With r2SCAN+rVV10 with HSE06 band edges, we obtain for Te_Se in trigonal Ge3TeSe2 [P3m1] (Wyckoff 1b, x = 1/3, y = 2/3, z = 0.8, at the chemical potential limit most favourable to the defect) a formation energy at the VBM for charge state 0 of 0.13 eV.
Calculations on Sc_i in orthorhombic ScY3O6 [Cmc21] (optimal growth conditions for forming the defect) with r2SCAN with HSE06 band edges (remark: further charges may be stable) yield a formation energy at the VBM for charge state +3 of -9.30 eV, a formation energy at the VBM for charge state +2 of -5.64 eV and a formation energy at the VBM for charge state +1 of -1.14 eV.
With r2SCAN with HSE06 band edges, we obtain for Vac_Se in orthorhombic GaAgSeS [I212121] (optimal growth conditions for forming the defect) a formation energy at the VBM for charge state +2 of 0.43 eV, a formation energy at the VBM for charge state +1 of 1.81 eV, a formation energy at the VBM for charge state 0 of 1.69 eV, a formation energy at the VBM for charge state -1 of 3.13 eV and a formation energy at the VBM for charge state -2 of 4.95 eV.
Calculations on F_O in tetragonal AgK5O2S [P4/mmm] (optimal growth conditions for forming the defect) with r2SCAN+rVV10 with HSE06 band edges yield a formation energy at the VBM for charge state +1 of 0.06 eV, a formation energy at the VBM for charge state 0 of 2.12 eV and a formation energy at the VBM for charge state -1 of 4.67 eV.
With r2SCAN with HSE06 band edges, we obtain for O vacancy in γ-BiB3O6 [P21/c] (site 4e at 0.19 0.53 0.32, in the growth that favours it most) (remark: further charges may be stable) a formation energy at the VBM for charge state +2 of -4.20 eV, a formation energy at the VBM for charge state +1 of -0.39 eV and a formation energy at the VBM for charge state 0 of 3.15 eV.
With r2SCAN with HSE06 band edges, we obtain for Vac_N in orthorhombic magnesium tin nitride (lattice site 4a (0.09 0.13 0.38), host decomposition products as atomic reservoirs) a formation energy at the VBM for charge state +3 of -0.57 eV, a formation energy at the VBM for charge state +2 of -0.58 eV, a formation energy at the VBM for charge state +1 of -0.38 eV, a formation energy at the VBM for charge state 0 of 1.80 eV and a formation energy at the VBM for charge state -1 of 4.47 eV.
Calculations on Li_Sr in orthorhombic ZrSr2O4 [Pbam] (optimal growth conditions for forming the defect) with r2SCAN with HSE06 band edges yield a formation energy at the VBM for charge state +1 of 1.67 eV, a formation energy at the VBM for charge state 0 of 1.84 eV and a formation energy at the VBM for charge state -1 of 2.88 eV.
With r2SCAN with HSE06 band edges, we obtain for Li_Ca in triclinic TiCa4N4 [P-1] (Wyckoff position 2i (0.26, 0.77, 0.52), at the chemical potential limit that most favours the defect) (remark: further charges may be stable) a formation energy at the VBM for charge state +1 of 1.62 eV, a formation energy at the VBM for charge state 0 of 1.89 eV and a formation energy at the VBM for charge state -1 of 2.31 eV.